First-principles data

Within r²SCAN, Li5SiN3 (space group C2/c) is found to have a ΔE_hull of 102 meV per atom, a cohesive energy per atom of 3.79 eV per atom and a D_calc of 2.28 g/cc. In the lab, Li5SiN3 (cubic, Ia-3) shows a density of 2.21 g/cm³ (X-ray).

Within r2SCAN+rVV10, Ba₃I₈Li₂ (space group C2/m) is found to have a distance between the nearest lithium and iodine atoms of 2.78 angstrom and a distance between the nearest barium and iodine atoms of 3.41 angstrom.

Within HSE, ordered MgAs₀.₅P₃.₅ (space group P1) (-3% uniaxial strain along [001]) is found to have a calculated smallest valence-to-conduction band gap at the same k-point of 1.131 eV, a strain energy of 6.942 meV per atom and a uniaxial stress (+ tensile, − compressive) of -3.663 GPa.

Within r2SCAN+U, Ba₃MnO₉Ru₂ (space group P3̄m1) is found to have a volume per atom of 13 Å3/atom.

LaLuS₃ (space group Pnma) was studied in r²SCAN, where its ΔE_f equals -2.4 eV per atom.

MoRu₆Sc₅ (space group Immm) was studied in r²SCAN, where its distance between the nearest molybdenum and ruthenium atoms equals 2.65 angstrom and its distance between the nearest scandium and ruthenium atoms equals 2.70 angstrom.

Within r2SCAN+rVV10, TlHBr (space group Immm) is found to have a V_zz(Br) of 1.08 ×10²¹ V/m², an electric field gradient asymmetry η at the bromine nucleus of 0.65, a magnitude of the Br quadrupole coupling constant of 8.06 MHz and a frequency of the uppermost Br NQR line of 4.30 MHz.

Ti₃W₅ (space group P4̄m2) was studied in r2SCAN+SOC, where its volume per atom equals 16 Å3/atom.

Within r²SCAN, RhZr₄ (space group Cc) is found to have a calculated electronic band gap of 0.0 eV.

InNi₈Y₃ (space group R3m) was studied in r²SCAN, where its free-carrier plasma energy without interband screening equals 2.55 eV, its minimum unscreened plasma energy over polarizations equals 2.24 eV, its lowest volume plasmon energy E_p equals 13.52 eV, its −Re(ε)/Im(ε) at a wavelength of 633 nm equals 0.22, its solar absorptance of an opaque sample equals 39 % and its T_vis of a 10 nm film equals 25 %.

Al₆MgO₁₀ (space group Cm) was studied in r²SCAN, where its pressure coefficient of the band gap dE_g/dP equals 21.8 meV/GPa, its calculated band gap volume deformation potential equals -4.47 eV and its K equals 205 GPa.

A Li interstitial in LaPS₄ (space group I4₁/acd) (in the growth that favours it most) was studied in r2SCAN+rVV10 with HSE06 band edges (remark: further charges may be stable), where its energy of formation for net charge +1 with the electron chemical potential at the VBM equals -1.51 eV.

Within GGA-PBEsol, Ag₃HgTi₄ (space group I4/mmm) is found to have a C33 of 187.9 GPa, a C44 of 81.32 GPa, a VRH Poisson's ratio of 0.349, a speed of sound (longitudinal, polycrystalline) of 4.559 km s⁻¹, an aggregate shear-wave velocity V_S of 2.196 km s⁻¹ and an elastic-constant Debye temperature T_D of 287.7 K.

Within r²SCAN, LiMo₆S₈ (space group R3̄) is found to have a stiffness coefficient c11 of 98.5 GPa, a stiffness coefficient c12 of 46.7 GPa, a stiffness coefficient c13 of 52.4 GPa, a stiffness coefficient c33 of 160 GPa, a stiffness coefficient c44 of 38.8 GPa and a stiffness coefficient c14 of 15.4 GPa.

AlH₄I₄N (space group I4₁/a) was studied in r2SCAN+rVV10, where its ΔE_hull equals 0.0 meV per atom, its cohesive energy per atom equals 2.98 eV per atom, its D_calc equals 3.57 g/cc and its formation energy per atom including spin-orbit coupling equals -0.598 eV per atom.

Au₅BaMgSi₂ (space group P4/mmm) was studied in r²SCAN, where its ρ × λ (worst axis) equals 17.9 ×10⁻¹⁶ Ω m².